Simulation summary

| Crystal | Space group | Case | Functional | Result |
|---|---|---|---|---|
| C12H8AgN3O3S | No. 2 | - | r2SCAN+rVV10 | energy separation ΔE to the next valence band 0.14 eV |
| Cd3Zn4Se7 | R3m | +2% biaxial strain in the (0001) plane | Stillinger-Weber (force field) | strain energy Es 7.977 meV/atom; average in-plane stress (σxx + σyy)/2 (tensile > 0) 2.533 GPa |